First-principles data

hybrid DFT (HSE06) gives hexagonal ScRh3B2 (space group #191) ([0001]–[1-100] shear strain: +3%) a lowest Γ-point phonon frequency excluding acoustic modes (imaginary reported as negative) of -28.24 1/cm.